Simulation summary

Q: What does DFT (PBEsol) give for MgZrN₂ (magnesium zirconium nitride) [R3̄m]?
A: The net moment is 0.00 μB/formula unit.

Task: estimate the HSE06+D3 result for CdAlCl4 [P-1].
Answer: net moment 0.00 μB/formula unit

Q: What does r2SCAN meta-GGA give for intermetallic Ca₂Au₂Pb [P4/mbm]?
A: The net moment is 0.00 μB/formula unit.

Q: What does r2SCAN+rVV10 give for CaCd2I4Br2 [Pmmn]?
A: The net moment is 0.00 μB/formula unit.

Q: What does DFT (PBE) give for TiFeH₂ (titanium iron hydride) [Cmmm]?
A: The net moment is 0.00 μB/formula unit.

Task: estimate the r2SCAN meta-GGA result for calcite-type AlBO₃.
Answer: net moment 0.00 μB/formula unit

Task: estimate the r2SCAN meta-GGA result for LuScB₄ (lutetium scandium boride) [P6/mmm].
Answer: net moment 0.00 μB/formula unit

Task: estimate the r2SCAN+rVV10 result for AgInTeSe [I2₁2₁2₁].
Answer: net moment 0.00 μB/formula unit

Task: estimate the PBE+U result for Mg₂BiVO₆ (magnesium bismuth vanadium oxide) [Cmcm].
Answer: net moment 0.00 μB/formula unit

Q: What does r2SCAN+rVV10 give for CuInGeS4 [I-4]?
A: The net moment is 0.00 μB/formula unit.

Q: What does optB86b-vdW give for GeAsP [Pmc21]?
A: The net moment is 0.00 μB/formula unit.

Q: What does r2SCAN+rVV10 give for Au2SiTe2Se [Imm2]?
A: The net moment is 0.00 μB/formula unit.